First-principles data

DFT (r2SCAN) gives Y2Pd5Ag (Pbam, No. 55) an electric field gradient (EFG) V_zz at yttrium nuclei of -0.39 ×10²¹ V/m², a η_Q(Y) of 0.01, an electric field gradient (EFG) V_zz at silver nuclei of -7.92 ×10²¹ V/m² and a η_Q(Ag) of 0.26. r²SCAN+rVV10 predicts that Cs2PtPo2 (Immm, No. 71) has an electric field gradient (EFG) V_zz at cesium nuclei of 7.47 ×10²¹ V/m², a η_Q(Cs) of 0.83, an absolute value of the nuclear quadrupole coupling constant of cesium of 0.619 MHz, a maximum cesium nuclear quadrupole resonance (NQR) frequency of 0.123 MHz, an electric field gradient (EFG) V_zz at polonium nuclei of -77.1 ×10²¹ V/m² and a η_Q(Po) of 0.18. r²SCAN+rVV10 predicts that CoTeSe (P3m1, No. 156) has an electric field gradient (EFG) V_zz at selenium nuclei of 4.41 ×10²¹ V/m² and a η_Q(Se) of 0.00. DFT (r2SCAN) predicts that Zr4Rh7Ge6 (Im-3m, No. 229) has an electric field gradient (EFG) V_zz at zirconium nuclei of 16.5 ×10²¹ V/m², a η_Q(Zr) of 0.00, an absolute value of the nuclear quadrupole coupling constant of zirconium of 70.1 MHz, a maximum zirconium nuclear quadrupole resonance (NQR) frequency of 21.0 MHz, an electric field gradient (EFG) V_zz at germanium nuclei of 3.13 ×10²¹ V/m² and a η_Q(Ge) of 0.00. DFT (r2SCAN) predicts that Cr2CoB2 (P4/mbm, No. 127) has an electric field gradient (EFG) V_zz at chromium nuclei of -0.88 ×10²¹ V/m², a η_Q(Cr) of 0.23, an absolute value of the nuclear quadrupole coupling constant of chromium of 3.18 MHz, a maximum chromium nuclear quadrupole resonance (NQR) frequency of 1.60 MHz, an electric field gradient (EFG) V_zz at cobalt nuclei of 0.76 ×10²¹ V/m² and a η_Q(Co) of 0.00. r²SCAN+rVV10 predicts that LiPbSmCl6 (P-31c, No. 163) has an electric field gradient (EFG) V_zz at lithium nuclei of -0.019 ×10²¹ V/m², a η_Q(Li) of 0.00, an absolute value of the nuclear quadrupole coupling constant of lithium of 0.018 MHz, a maximum lithium nuclear quadrupole resonance (NQR) frequency of 0.009 MHz, an electric field gradient (EFG) V_zz at lead nuclei of 0.126 ×10²¹ V/m² and a η_Q(Pb) of 0.00. DFT (r2SCAN) gives FeB-type YCu (Pnma, No. 62) an electric field gradient (EFG) V_zz at yttrium nuclei of 5.68 ×10²¹ V/m², a η_Q(Y) of 0.30, an electric field gradient (EFG) V_zz at copper nuclei of -5.93 ×10²¹ V/m², a η_Q(Cu) of 0.22, an absolute value of the nuclear quadrupole coupling constant of copper of 31.5 MHz and a maximum copper nuclear quadrupole resonance (NQR) frequency of 15.9 MHz. DFT (r2SCAN) gives ordered BaMg2Sn1.5Ge0.5 (P-4m2, No. 115) an electric field gradient (EFG) V_zz at barium nuclei of 2.73 ×10²¹ V/m², a η_Q(Ba) of 0.26, an absolute value of the nuclear quadrupole coupling constant of barium of 15.6 MHz, a maximum barium nuclear quadrupole resonance (NQR) frequency of 7.88 MHz, an electric field gradient (EFG) V_zz at germanium nuclei of -17.0 ×10²¹ V/m² and a η_Q(Ge) of 0.00. r²SCAN+rVV10 gives CsRbTlBr3 (P21/m, No. 11) an electric field gradient (EFG) V_zz at cesium nuclei of -1.06 ×10²¹ V/m², a η_Q(Cs) of 0.94, an absolute value of the nuclear quadrupole coupling constant of cesium of 0.088 MHz, a maximum cesium nuclear quadrupole resonance (NQR) frequency of 0.017 MHz, an electric field gradient (EFG) V_zz at rubidium nuclei of -2.23 ×10²¹ V/m² and a η_Q(Rb) of 0.08. DFT (r2SCAN) predicts that TaMnCo4 (F-43m, No. 216) has an electric field gradient (EFG) V_zz at tantalum nuclei of 0.00 ×10²¹ V/m², an electric field gradient (EFG) V_zz at manganese nuclei of 0.00 ×10²¹ V/m², an electric field gradient (EFG) V_zz at cobalt nuclei of -5.53 ×10²¹ V/m², a η_Q(Co) of 0.00, an absolute value of the nuclear quadrupole coupling constant of cobalt of 56.2 MHz and a maximum cobalt nuclear quadrupole resonance (NQR) frequency of 12.0 MHz. r²SCAN+rVV10 predicts that GeNb2Se4 (P21/c, No. 14) has an electric field gradient (EFG) V_zz at germanium nuclei of -24.2 ×10²¹ V/m², a η_Q(Ge) of 0.57, an absolute value of the nuclear quadrupole coupling constant of germanium of 115 MHz and a maximum germanium nuclear quadrupole resonance (NQR) frequency of 18.6 MHz. DFT (r2SCAN) gives VCo2Ni (R-3m, No. 166) an electric field gradient (EFG) V_zz at cobalt nuclei of 1.61 ×10²¹ V/m², a η_Q(Co) of 0.96, an absolute value of the nuclear quadrupole coupling constant of cobalt of 16.3 MHz, a maximum cobalt nuclear quadrupole resonance (NQR) frequency of 3.15 MHz, an electric field gradient (EFG) V_zz at nickel nuclei of -1.88 ×10²¹ V/m² and a η_Q(Ni) of 0.12. DFT (r2SCAN) predicts that calcium selenate (I41/a, No. 88) has an electric field gradient (EFG) V_zz at oxygen nuclei of 18.0 ×10²¹ V/m², a η_Q(O) of 0.15, an absolute value of the nuclear quadrupole coupling constant of oxygen of 11.2 MHz and a maximum oxygen nuclear quadrupole resonance (NQR) frequency of 3.34 MHz. r²SCAN+rVV10 predicts that LiPb2InBr6 (R3, No. 146) has an electric field gradient (EFG) V_zz at lithium nuclei of 0.00 ×10²¹ V/m², an electric field gradient (EFG) V_zz at indium nuclei of 1.43 ×10²¹ V/m², a η_Q(In) of 0.00, an absolute value of the nuclear quadrupole coupling constant of indium of 26.7 MHz and a maximum indium nuclear quadrupole resonance (NQR) frequency of 4.45 MHz. DFT (r2SCAN) gives BaIr2Ga2 (I4/mmm) an electric field gradient (EFG) V_zz at barium nuclei of -16.9 ×10²¹ V/m², a η_Q(Ba) of 0.00, an absolute value of the nuclear quadrupole coupling constant of barium of 96.6 MHz, a maximum barium nuclear quadrupole resonance (NQR) frequency of 48.3 MHz, an electric field gradient (EFG) V_zz at gallium nuclei of 3.75 ×10²¹ V/m² and a η_Q(Ga) of 0.00. r²SCAN+rVV10 gives C11H10BrNO2 (P21, No. 4) an electric field gradient (EFG) V_zz at nitrogen nuclei of -6.82 ×10²¹ V/m², a η_Q(N) of 0.14, an absolute value of the nuclear quadrupole coupling constant of nitrogen of 3.37 MHz, a maximum nitrogen nuclear quadrupole resonance (NQR) frequency of 2.65 MHz, an electric field gradient (EFG) V_zz at bromine nuclei of 67.9 ×10²¹ V/m² and a η_Q(Br) of 0.04. DFT (r2SCAN) gives RuRh2Pt2 (Immm) an electric field gradient (EFG) V_zz at ruthenium nuclei of -1.14 ×10²¹ V/m², an absolute value of the nuclear quadrupole coupling constant of ruthenium of 12.6 MHz and a maximum ruthenium nuclear quadrupole resonance (NQR) frequency of 3.75 MHz. r²SCAN+rVV10 gives CsAgHgSe2 (Cmme, No. 67) an electric field gradient (EFG) V_zz at selenium nuclei of 8.88 ×10²¹ V/m² and a η_Q(Se) of 0.24. DFT (r2SCAN) predicts that PaON (Pnma, No. 62) has an electric field gradient (EFG) V_zz at nitrogen nuclei of -0.27 ×10²¹ V/m², a η_Q(N) of 0.56, an absolute value of the nuclear quadrupole coupling constant of nitrogen of 0.135 MHz and a maximum nitrogen nuclear quadrupole resonance (NQR) frequency of 0.120 MHz. r²SCAN+rVV10 predicts that K3MgIn3Cl8 (R-3m, No. 166) has an electric field gradient (EFG) V_zz at potassium nuclei of 1.54 ×10²¹ V/m², a η_Q(K) of 0.52, an absolute value of the nuclear quadrupole coupling constant of potassium of 2.25 MHz, a maximum potassium nuclear quadrupole resonance (NQR) frequency of 1.17 MHz, an electric field gradient (EFG) V_zz at magnesium nuclei of -0.025 ×10²¹ V/m² and a η_Q(Mg) of 0.00. r²SCAN+rVV10 gives RbAgYBr5 (C2/c) an electric field gradient (EFG) V_zz at yttrium nuclei of 3.16 ×10²¹ V/m² and a η_Q(Y) of 0.83. DFT (r2SCAN) gives PrCdAsO (P4/nmm, No. 129) an electric field gradient (EFG) V_zz at oxygen nuclei of -0.112 ×10²¹ V/m², a η_Q(O) of 0.00, an absolute value of the nuclear quadrupole coupling constant of oxygen of 0.069 MHz and a maximum oxygen nuclear quadrupole resonance (NQR) frequency of 0.021 MHz. DFT (r2SCAN) predicts that NiGeP3 (Cc, No. 9) has an electric field gradient (EFG) V_zz at nickel nuclei of 1.98 ×10²¹ V/m², a η_Q(Ni) of 0.58, an absolute value of the nuclear quadrupole coupling constant of nickel of 7.78 MHz, a maximum nickel nuclear quadrupole resonance (NQR) frequency of 4.10 MHz, an electric field gradient (EFG) V_zz at germanium nuclei of 6.78 ×10²¹ V/m² and a η_Q(Ge) of 0.23. r²SCAN+rVV10 predicts that TlHgCl3 (Pnma, No. 62) has an electric field gradient (EFG) V_zz at thallium nuclei of -3.25 ×10²¹ V/m² and a η_Q(Tl) of 0.42.